Simulation summary

| Crystal | Symmetry | Functional | Remark | Result |
|---|---|---|---|---|
| CoIn4 | Im-3m | r²SCAN+SOC | - | μ_orb of Co (spins ∥ a) 0.092 μ_B |
| Li6Cu2In | Immm | r²SCAN+rVV10 | doubtful: it includes the strain energy of another functional's geometry | formation energy per atom -0.06 eV/atom |